compound, space group, method, unit cell volume (Z = 1) [Å³]
Hf4CB3, Pm-3m, DFT-HSE06, 109.0